Computed values

[r2SCAN+rVV10] ScAgBaTe3 (P21/m): stiffness coefficient c11 = 43.9 GPa, stiffness coefficient c12 = 25.8 GPa, stiffness coefficient c13 = 31.8 GPa, stiffness coefficient c22 = 81.3 GPa, stiffness coefficient c23 = 28.1 GPa, stiffness coefficient c33 = 69.5 GPa
[r2SCAN+rVV10] Tl2SeS2 (Cmc21): electron effective mass m* = 0.30 mₑ
[DFT-r2SCAN] InRh4Ba2Sb3 (P-4m2): total DOS at the Fermi energy calculated with SOC = 0.66 per eV per atom
[DFT-r2SCAN] ScCuRa2O4 (P4/mmm): electric field gradient (EFG) Vzz at scandium nuclei = 4.87 ×10²¹ V/m², EFG asymmetry (Sc) = 0.00, Sc quadrupolar coupling magnitude = 25.9 MHz, highest Sc NQR frequency = 5.55 MHz
[DFT-r2SCAN] InAuBa (P-6m2): number of 5p electrons per barium atom in filled states = 6.0, band center ε_5p − EF of occupied Ba states = -13.84 eV, number of 5d electrons per gold atom in filled states = 9.7, band center ε_5d − EF of occupied Au states = -4.46 eV, number of 5s electrons per indium atom in filled states = 1.6, band center ε_5s − EF of occupied In states = -5.31 eV
[DFT-HSE06] Cu2GeSe4 (I-42m): calculated band gap = 0.0 eV
[DFT-r2SCAN] IrRhVMg (P4mm), (101) surface plane, outermost layer Mg, subsurface Ir and, on the other side, outermost layer Rh, subsurface V: mean E_surf = 2.26 J m-2, average tensile surface stress (τ11 + τ22)/2 = 1.8 N/m
[r2SCAN+U+rVV10] Mn2NiO6 (C2/m): electron effective mass m* = 1.60 mₑ
[DFT-PBEsol] Lu2AsTe (P-6m2): formation enthalpy = -1.3 eV per atom
[DFT-r2SCAN] Fe3Ni4Co (Cmm2): average DOS within approximately ±0.2 eV of the Fermi level = 0.730 states/eV per atom, spin polarization near the Fermi level = -64.22 %, largest single-site spin moment (m_max) = 2.907 μB
[DFT-r2SCAN] FeTiB2 (P21/c): average Fe-site bond length (7 nearest neighbors) = 2.275 Å
[DFT-r2SCAN] GaY3OS (P21/m): number of 4d electrons per yttrium atom in filled states = 1.7, band center ε_4d − EF of occupied Y states = -3.03 eV, number of 4s electrons per gallium atom in filled states = 1.2, band center ε_4s − EF of occupied Ga states = -6.00 eV, number of 4p electrons per gallium atom in filled states = 2.6, band center ε_4p − EF of occupied Ga states = -1.26 eV
[DFT-HSE06] barium monoferrite (BaFe2S4) (I4/m): electronic part of the relative permittivity (εel) = 6.32, index of refraction = 2.51, birefringence = 0.456, sub-bandgap reflectance = 0.186, electronic polarizability = 24.5 Å³ per formula unit
[DFT-r2SCAN] Zn2Ru2SrB (P4/mmm): average Bader volume of Sr = 18.1 Å³, average Bader volume of Ru = 18.7 Å³, average Bader volume of Zn = 17.4 Å³, average Bader volume of B = 9.8 Å³
[r2SCAN+rVV10] AuTbSrTe3 (Cmcm): electric field gradient (EFG) Vzz at strontium nuclei = -1.97 ×10²¹ V/m², EFG asymmetry (Sr) = 0.04, Sr quadrupolar coupling magnitude = 14.5 MHz, highest Sr NQR frequency = 2.42 MHz
[r2SCAN+rVV10] P42/mnm TaO2(100) on I4/mcm Mo5Si3(110): W_sep = 2.03 J m-2, shortest film–substrate distance = 1.93 Å, Φ(TaO2) − Φ(Mo5Si3) = 0.0305 eV
[r2SCAN+rVV10] BiPb2NaCl8 (P2/m): number of 6s electrons per lead atom in filled states = 2.0, centre of gravity of the occupied Pb 6s states with respect to the top of the valence band = -6.03 eV, number of 6p electrons per lead atom in filled states = 1.2, number of 6s electrons per bismuth atom in filled states = 2.0, centre of gravity of the occupied Bi 6s states with respect to the top of the valence band = -9.30 eV, number of 6p electrons per bismuth atom in filled states = 1.8
[r2SCAN+U] MnRh2IrO8 (Cmmm): minimum Mn–O interatomic distance = 1.90 Å, minimum Ir–O interatomic distance = 1.91 Å, minimum Rh–O interatomic distance = 1.97 Å
[TM] MgLi2Cl4 (Cmmm): electron effective mass m* = 0.40 mₑ
[DFT-HSE06] SnTi3O8 (P2): calculated band gap = 4.0 eV
[DD-RSH-CAM] alpha-Bi2Mg3, bismuth vacancy (remark: further charges may be stable): (+/0) CTL above the VBM = 0.18 eV, (+/0) CTL below the CBM = 0.00 eV
[r2SCAN+rVV10] Sn4GaInK2 (Cc), (11-1) surface plane (remark: may be polar): surface energy = 0.6 J m-2
[DFT-r2SCAN] OsIn2Ba3O9 (Immm): number of 5p electrons per barium atom in filled states = 5.9, band center ε_5p − EF of occupied Ba states = -11.67 eV, number of 5s electrons per indium atom in filled states = 0.5, band center ε_5s − EF of occupied In states = -6.35 eV, number of 5p electrons per indium atom in filled states = 0.7, band center ε_5p − EF of occupied In states = -4.47 eV
[r2SCAN+DMFT at 600 K with a fixed double counting, paramagnetic] Os3Mn (P63/mmc): DMFT bandgap Eg in the PM phase = 0.0 eV, DMFT mass enhancement = 1.20, coefficient of the T-linear electronic heat capacity per formula unit in DMFT = 8.9 mJ/(mol K²), max. local √⟨m_z²⟩ (DMFT) = 2.02 μB, largest long-lived local moment along one axis in paramagnetic DMFT = 0.30 μB